A vacant O site (VO) in BaHI3O9 in P21/c (site 4e at 0.23 0.63 0.49) was studied in DD-RSH-CAM, where its transition level above valence band (+2/0) equals 2.52 eV and its transition level below conduction band (+2/0) equals 3.62 eV.